Computed values

alpha-quartz SiO2 (P3_221, trigonal), As_Si-Mg_Si associate / PBE0 (remark: the host may rearrange around As_Si–Mg_Si(+1); the host may rearrange around Mg_Si(0)) / binding energy (positive if they attract) (As_Si(+1) + Mg_Si(0) → As_Si–Mg_Si(+1)): 1.00 eV
beta-Si3N4, O_N-O_N associate / HSE06 / binding energy (positive if they attract) (Fermi level at the valence band's top): -0.54 eV / binding energy (positive if they attract) (Fermi level at mid-gap): -0.54 eV
ferroelectric orthorhombic HfO2, Zr_Hf-V_Hf associate / HSE06 (remark: Zr_Hf–v_Hf(0) has rearranged away from the named sites; the host may rearrange around Zr_Hf–v_Hf(0); Zr_Hf–v_Hf can rearrange into a lower defect; v_Hf(0) can rearrange into a lower defect; the host may rearrange around v_Hf(0); v_Hf can rearrange into a lower defect) / binding energy (positive if they attract) (Fermi level at the host's own trapped hole's level): 0.04 eV / binding energy (positive if they attract) (between neutral defects): 0.04 eV
zinc-blende InP (F-43m, cubic), O_P-H_i associate / r2SCAN / binding energy (positive if they attract) (O_P(+1) + H_i(+1) → O_P–H_i(+2)): 0.52 eV
InGaZnO4 (P2/m), vacancy of Ga next to interstitial H, an ordered alloy / PBE0 (remark: the host may rearrange around v_Ga–H_i(+1); the host may rearrange around v_Ga(0); v_Ga can rearrange into a lower defect) / binding energy (positive if they attract) (v_Ga(0) + H_i(+1) → v_Ga–H_i(+1)): 1.64 eV
sapphire (Al2O3), La_Al-V_Al associate / PBE0 (remark: La_Al–v_Al(0) can rearrange into a lower defect; the host may rearrange around La_Al–v_Al(0); La_Al–v_Al can rearrange into a lower defect; v_Al can rearrange into a lower defect) / binding energy (positive if they attract) (La_Al(0) + v_Al(0) → La_Al–v_Al(0)): 2.55 eV
4H-SiC (P63mc), Mg on Si's site next to interstitial H / HSE06 / binding energy (positive if they attract) (Mg_Si(0) + H_i(+1) → Mg_Si–H_i(+1)): 1.45 eV / binding energy (positive if they attract) (Mg_Si(-1) + H_i(+1) → Mg_Si–H_i(0)): 1.89 eV / binding energy (positive if they attract) (Mg_Si(-2) + H_i(+1) → Mg_Si–H_i(-1)): 2.40 eV
wurtzite AlN (P6_3mc, hexagonal), C_N-H_i associate / r2SCAN / binding energy (positive if they attract) (C_N(0) + H_i(+1) → C_N–H_i(+1)): 0.95 eV / binding energy (positive if they attract) (C_N(-1) + H_i(+1) → C_N–H_i(0)): 2.10 eV / binding energy (positive if they attract) (C_N(-1) + H_i(-1) → C_N–H_i(-2)): -0.46 eV
zinc-blende Si0.5Ge0.5, B_Si-V_Ge associate, alloy with ordered site occupancy / r2SCAN (remark: B_Si–v_Ge(-2) can rearrange into a lower defect; B_Si(-1) can rearrange into a lower defect; v_Ge(-1) can rearrange into a lower defect) / binding energy (positive if they attract) (B_Si(-1) + v_Ge(-1) → B_Si–v_Ge(-2)): -0.28 eV
beta-Ga2O3 (C2/m), Be on Ga's site next to Ca on Ga's site / HSE06 (remark: the host may rearrange around Be_Ga–Ca_Ga(+1)) / binding energy (positive if they attract) (Be_Ga(+1) + Ca_Ga(0) → Be_Ga–Ca_Ga(+1)): 1.20 eV
bixbyite In2O3 (Ia-3), Mg on In's site next to Zn on In's site / PBE0 / binding energy (positive if they attract) (Mg_In(0) + Zn_In(0) → Mg_In–Zn_In(0)): 1.53 eV / binding energy (positive if they attract) (Mg_In(-1) + Zn_In(-1) → Mg_In–Zn_In(-2)): -0.37 eV
monoclinic ZrO2 (P21/c), Cl on O's site next to Mg on Zr's site / HSE06 (remark: the host may rearrange around Cl_O(+3); the host may rearrange around Mg_Zr(+2)) / binding energy (positive if they attract) (Fermi level at the host's own trapped hole's level): 1.01 eV
cubic CdTe, As_Te-As_Te associate / HSE06 (remark: the host may rearrange around As_Te–As_Te(0)) / binding energy (positive if they attract) (between neutral defects): 0.45 eV
h-BN (P6_3/mmc, hexagonal), B_N-C_N associate / PBE0 (remark: B_N(+1) may not be converged) / binding energy (positive if they attract) (B_N(+1) + C_N(0) → B_N–C_N(+1)): 2.01 eV
ZB GaAs, B_Ga-N_As associate / r2SCAN / binding energy (positive if they attract) (B_Ga(0) + N_As(0) → B_Ga–N_As(0)): -0.59 eV
HfSiO4 (I4_1/amd, tetragonal), P_Si-V_Si associate / r2SCAN (remark: P_Si–v_Si(-5) has rearranged away from the named sites; P_Si–v_Si(-5) may not be converged; P_Si–v_Si can rearrange into a lower defect; v_Si(-4) may not be converged; v_Si can rearrange into a lower defect) / binding energy (positive if they attract) (P_Si(-1) + v_Si(-4) → P_Si–v_Si(-5)): -0.64 eV